Computed values

KLiMnN2 (space group C2/m, no. 12) by HSE06 -> calculated band gap 0.00 eV